Calculated properties

| crystal | symmetry | theory | remark | result |
|---|---|---|---|---|
| VCoSb | Pmm2, No. 25 | r²SCAN | - | total magnetic moment 1.00 μB/formula unit |
| strontium aluminate | P63, No. 173 | r²SCAN | - | magnetic moment 0.00 μB/formula unit |
| TaPt2B | P4/nmm, No. 129 | r²SCAN | - | net moment 0.00 μB/formula unit |
| Co3Ge2 | P-6m2, No. 187 | GGA-PBEsol | other calculations of this phase find no net moment | M_tot per f.u. 1.92 μB |